First-principles data

With r2SCAN meta-GGA, we obtain for IrCuIn4 (I4/mcm) an ε″ (interband, 0.5 eV) of 99, an ε″ (interband, 0.75 eV) of 59, an ε″ (interband, 1 eV) of 34, an ε″ (interband, 1.25 eV) of 26, an ε″ (interband, 1.5 eV) of 18 and an ε″ (interband, 2 eV) of 13.
Calculations on Ni2Sn2Sb (P21/m) with r2SCAN meta-GGA yield an ε″ (interband, 0.5 eV) of 84, an ε″ (interband, 0.75 eV) of 48, an ε″ (interband, 1 eV) of 47, an ε″ (interband, 1.25 eV) of 42, an ε″ (interband, 1.5 eV) of 34 and an ε″ (interband, 2 eV) of 26.
Calculations on Sc5Ru4Zn (P4/mmm) with r2SCAN meta-GGA yield an ε″ (interband, 0.5 eV) of 48, an ε″ (interband, 0.75 eV) of 14, an ε″ (interband, 1 eV) of 8.5, an ε″ (interband, 1.25 eV) of 6.8, an ε″ (interband, 1.5 eV) of 8.2 and an ε″ (interband, 2 eV) of 11.
With r2SCAN meta-GGA, we obtain for La2IrCu (Amm2) an ε″ (interband, 0.5 eV) of 56, an ε″ (interband, 0.75 eV) of 29, an ε″ (interband, 1 eV) of 18, an ε″ (interband, 1.25 eV) of 12, an ε″ (interband, 1.5 eV) of 18 and an ε″ (interband, 2 eV) of 21.
With r2SCAN meta-GGA, we obtain for Ti2NbSnN (Cmcm) an ε″ (interband, 0.5 eV) of 48, an ε″ (interband, 0.75 eV) of 46, an ε″ (interband, 1 eV) of 37, an ε″ (interband, 1.25 eV) of 34, an ε″ (interband, 1.5 eV) of 25 and an ε″ (interband, 2 eV) of 17.
Calculations on PdPtAuZn (F-43m) with r2SCAN meta-GGA yield an ε″ (interband, 3 eV) of 9.7 and an ε″ (interband, 5 eV) of 6.0.
Calculations on YRh4Ge6 (I-42m) with r2SCAN meta-GGA yield an ε″ (interband, 0.5 eV) of 35, an ε″ (interband, 0.75 eV) of 17, an ε″ (interband, 1 eV) of 16, an ε″ (interband, 1.25 eV) of 13, an ε″ (interband, 1.5 eV) of 10 and an ε″ (interband, 2 eV) of 20.
With r2SCAN meta-GGA, we obtain for Mn2Fe7 (P-3m1) an ε″ (interband, 0.5 eV) of 74, an ε″ (interband, 0.75 eV) of 31, an ε″ (interband, 1 eV) of 18, an ε″ (interband, 1.25 eV) of 14, an ε″ (interband, 1.5 eV) of 13 and an ε″ (interband, 2 eV) of 13.
With r2SCAN meta-GGA, we obtain for Ca2Ag9Zn3 (C222) an ε″ (interband, 0.5 eV) of 85, an ε″ (interband, 0.75 eV) of 63, an ε″ (interband, 1 eV) of 49, an ε″ (interband, 1.25 eV) of 35, an ε″ (interband, 1.5 eV) of 22 and an ε″ (interband, 2 eV) of 8.6.
With r2SCAN meta-GGA, we obtain for Zr3Si (Pnma) an ε″ (interband, 0.5 eV) of 64, an ε″ (interband, 0.75 eV) of 46, an ε″ (interband, 1 eV) of 37, an ε″ (interband, 1.25 eV) of 28, an ε″ (interband, 1.5 eV) of 27 and an ε″ (interband, 2 eV) of 21.
Calculations on Ti4SiN3 (P63/mmc) with r2SCAN meta-GGA yield an ε″ (interband, 0.5 eV) of 57, an ε″ (interband, 0.75 eV) of 51, an ε″ (interband, 1 eV) of 41, an ε″ (interband, 1.25 eV) of 36, an ε″ (interband, 1.5 eV) of 33 and an ε″ (interband, 2 eV) of 23.
With r2SCAN meta-GGA, we obtain for CaFe2Al (Pmma) an ε″ (interband, 3 eV) of 11 and an ε″ (interband, 5 eV) of 4.7.